Simulation summary

Compound; Symmetry; Theory; S (undoped, 600 K) [μV K⁻¹]; S (undoped, 900 K) [μV K⁻¹]
Ag2SnTeSe2; Cmc2_1; HSE06+SOC; -404; -269